{"formula": "Ba4SbAs2", "sg": "I-42d", "xc": "r2SCAN+rVV10", "volume-normalised absorption cross-section of a small spherical particle in water over 400–700 nm [μm²/μm³]": 11, "volume-normalised absorption cross-section of a small spherical particle in water over 700–1350 nm [μm²/μm³]": 7.8}
{"formula": "Ti2RhPtAl2", "sg": "P-6m2", "xc": "r²SCAN", "volume-normalised absorption cross-section of a small spherical particle in water over 400–700 nm [μm²/μm³]": 16, "volume-normalised absorption cross-section of a small spherical particle in water over 700–1350 nm [μm²/μm³]": 4.8}
{"formula": "Sr3Cu3Zn2", "sg": "Cmcm", "xc": "r²SCAN", "volume-normalised absorption cross-section of a small spherical particle in water over 400–700 nm [μm²/μm³]": 34, "volume-normalised absorption cross-section of a small spherical particle in water over 700–1350 nm [μm²/μm³]": 4.8}
{"formula": "Ta6RhIr", "sg": "Pm-3", "xc": "r²SCAN", "volume-normalised absorption cross-section of a small spherical particle in water over 400–700 nm [μm²/μm³]": 8.8, "volume-normalised absorption cross-section of a small spherical particle in water over 700–1350 nm [μm²/μm³]": 3.2}
{"formula": "Sc4Pd2Pt", "sg": "R-3m", "xc": "r²SCAN", "volume-normalised absorption cross-section of a small spherical particle in water over 400–700 nm [μm²/μm³]": 26, "volume-normalised absorption cross-section of a small spherical particle in water over 700–1350 nm [μm²/μm³]": 6.1}
{"formula": "ordered Ba0.2Ca0.8Pd", "sg": "P4/mmm", "xc": "r²SCAN", "volume-normalised absorption cross-section of a small spherical particle in water over 400–700 nm [μm²/μm³]": 33, "volume-normalised absorption cross-section of a small spherical particle in water over 700–1350 nm [μm²/μm³]": 4.4}
{"formula": "LaYAl", "sg": "I4mm", "xc": "r²SCAN", "volume-normalised absorption cross-section of a small spherical particle in water over 400–700 nm [μm²/μm³]": 19, "volume-normalised absorption cross-section of a small spherical particle in water over 700–1350 nm [μm²/μm³]": 5.3}
{"formula": "Sc4NiRu2", "sg": "R-3m", "xc": "r²SCAN", "volume-normalised absorption cross-section of a small spherical particle in water over 400–700 nm [μm²/μm³]": 16, "volume-normalised absorption cross-section of a small spherical particle in water over 700–1350 nm [μm²/μm³]": 5.3}
{"formula": "Sc3Cu2Zn7", "sg": "R-3m", "xc": "r²SCAN", "volume-normalised absorption cross-section of a small spherical particle in water over 400–700 nm [μm²/μm³]": 24, "volume-normalised absorption cross-section of a small spherical particle in water over 700–1350 nm [μm²/μm³]": 4.7}
{"formula": "Zr2MoIr", "sg": "P4/mmm", "xc": "r²SCAN", "volume-normalised absorption cross-section of a small spherical particle in water over 400–700 nm [μm²/μm³]": 11, "volume-normalised absorption cross-section of a small spherical particle in water over 700–1350 nm [μm²/μm³]": 4.9}
{"formula": "Gd3OsAl3Ge2", "sg": "P-62m", "xc": "r²SCAN", "volume-normalised absorption cross-section of a small spherical particle in water over 400–700 nm [μm²/μm³]": 8.9, "volume-normalised absorption cross-section of a small spherical particle in water over 700–1350 nm [μm²/μm³]": 3.2}
{"formula": "Au4SnBi2Sb", "sg": "I4/mmm", "xc": "r2SCAN+rVV10", "volume-normalised absorption cross-section of a small spherical particle in water over 400–700 nm [μm²/μm³]": 6.6, "volume-normalised absorption cross-section of a small spherical particle in water over 700–1350 nm [μm²/μm³]": 1.7}
{"formula": "PtAgB", "sg": "R-3m", "xc": "r²SCAN", "volume-normalised absorption cross-section of a small spherical particle in water over 400–700 nm [μm²/μm³]": 15, "volume-normalised absorption cross-section of a small spherical particle in water over 700–1350 nm [μm²/μm³]": 4.8}
{"formula": "Y4BiSb2Se", "sg": "P2/m", "xc": "r2SCAN+rVV10", "volume-normalised absorption cross-section of a small spherical particle in water over 400–700 nm [μm²/μm³]": 12, "volume-normalised absorption cross-section of a small spherical particle in water over 700–1350 nm [μm²/μm³]": 6.2}
{"formula": "V4GeC2Sb", "sg": "P-6m2", "xc": "r²SCAN", "volume-normalised absorption cross-section of a small spherical particle in water over 400–700 nm [μm²/μm³]": 16, "volume-normalised absorption cross-section of a small spherical particle in water over 700–1350 nm [μm²/μm³]": 4.7}
{"formula": "YIr2GaB", "sg": "Cmcm", "xc": "r²SCAN", "volume-normalised absorption cross-section of a small spherical particle in water over 400–700 nm [μm²/μm³]": 17, "volume-normalised absorption cross-section of a small spherical particle in water over 700–1350 nm [μm²/μm³]": 6.8}
{"formula": "Fe2RhPd", "sg": "P4/mmm", "xc": "r²SCAN", "volume-normalised absorption cross-section of a small spherical particle in water over 400–700 nm [μm²/μm³]": 11, "volume-normalised absorption cross-section of a small spherical particle in water over 700–1350 nm [μm²/μm³]": 5.7}
{"formula": "SrLaTe2", "sg": "R-3m", "xc": "r2SCAN+rVV10", "volume-normalised absorption cross-section of a small spherical particle in water over 400–700 nm [μm²/μm³]": 6.3, "volume-normalised absorption cross-section of a small spherical particle in water over 700–1350 nm [μm²/μm³]": 23}
{"formula": "Tb3Cu4Sn4", "sg": "Immm", "xc": "r²SCAN", "volume-normalised absorption cross-section of a small spherical particle in water over 400–700 nm [μm²/μm³]": 12, "volume-normalised absorption cross-section of a small spherical particle in water over 700–1350 nm [μm²/μm³]": 4.9}
{"formula": "Cu4ZnS4", "sg": "I-42m", "xc": "r²SCAN", "volume-normalised absorption cross-section of a small spherical particle in water over 400–700 nm [μm²/μm³]": 5.9, "volume-normalised absorption cross-section of a small spherical particle in water over 700–1350 nm [μm²/μm³]": 35}
{"formula": "NbFe5", "sg": "F-43m", "xc": "r²SCAN", "volume-normalised absorption cross-section of a small spherical particle in water over 400–700 nm [μm²/μm³]": 12, "volume-normalised absorption cross-section of a small spherical particle in water over 700–1350 nm [μm²/μm³]": 3.4}
{"formula": "Li2MgPt2Si2", "sg": "R-3m", "xc": "r²SCAN", "volume-normalised absorption cross-section of a small spherical particle in water over 400–700 nm [μm²/μm³]": 25, "volume-normalised absorption cross-section of a small spherical particle in water over 700–1350 nm [μm²/μm³]": 3.9}
{"formula": "Y2InS", "sg": "R3m", "xc": "r2SCAN+rVV10", "volume-normalised absorption cross-section of a small spherical particle in water over 400–700 nm [μm²/μm³]": 23, "volume-normalised absorption cross-section of a small spherical particle in water over 700–1350 nm [μm²/μm³]": 7.1}
{"formula": "LaRhAl4", "sg": "Cmcm", "xc": "r²SCAN", "volume-normalised absorption cross-section of a small spherical particle in water over 400–700 nm [μm²/μm³]": 17, "volume-normalised absorption cross-section of a small spherical particle in water over 700–1350 nm [μm²/μm³]": 4.5}
{"formula": "Mg8Ga3Ge2", "sg": "Cmmm", "xc": "r²SCAN", "volume-normalised absorption cross-section of a small spherical particle in water over 400–700 nm [μm²/μm³]": 9.2, "volume-normalised absorption cross-section of a small spherical particle in water over 700–1350 nm [μm²/μm³]": 4.2}
{"formula": "Cu2GeTe2", "sg": "C2/c", "xc": "r2SCAN+rVV10", "volume-normalised absorption cross-section of a small spherical particle in water over 400–700 nm [μm²/μm³]": 13, "volume-normalised absorption cross-section of a small spherical particle in water over 700–1350 nm [μm²/μm³]": 2.0}
{"formula": "Mg5MoRh6", "sg": "Immm", "xc": "r²SCAN", "volume-normalised absorption cross-section of a small spherical particle in water over 400–700 nm [μm²/μm³]": 12, "volume-normalised absorption cross-section of a small spherical particle in water over 700–1350 nm [μm²/μm³]": 4.7}
{"formula": "UCoGe", "sg": "P63/mmc", "xc": "r²SCAN", "volume-normalised absorption cross-section of a small spherical particle in water over 400–700 nm [μm²/μm³]": 12, "volume-normalised absorption cross-section of a small spherical particle in water over 700–1350 nm [μm²/μm³]": 3.4}
{"formula": "La2MgZn4Ge3", "sg": "P-4m2", "xc": "r²SCAN", "volume-normalised absorption cross-section of a small spherical particle in water over 400–700 nm [μm²/μm³]": 11, "volume-normalised absorption cross-section of a small spherical particle in water over 700–1350 nm [μm²/μm³]": 5.0}
{"formula": "ZrCo2RuB", "sg": "P4/mmm", "xc": "r²SCAN", "volume-normalised absorption cross-section of a small spherical particle in water over 400–700 nm [μm²/μm³]": 8.3, "volume-normalised absorption cross-section of a small spherical particle in water over 700–1350 nm [μm²/μm³]": 3.3}
{"formula": "NbCoGa5", "sg": "P4/mmm", "xc": "r²SCAN", "volume-normalised absorption cross-section of a small spherical particle in water over 400–700 nm [μm²/μm³]": 14, "volume-normalised absorption cross-section of a small spherical particle in water over 700–1350 nm [μm²/μm³]": 6.5}
{"formula": "ScZr4N4", "sg": "I4/m", "xc": "r²SCAN", "volume-normalised absorption cross-section of a small spherical particle in water over 400–700 nm [μm²/μm³]": 26, "volume-normalised absorption cross-section of a small spherical particle in water over 700–1350 nm [μm²/μm³]": 5.2}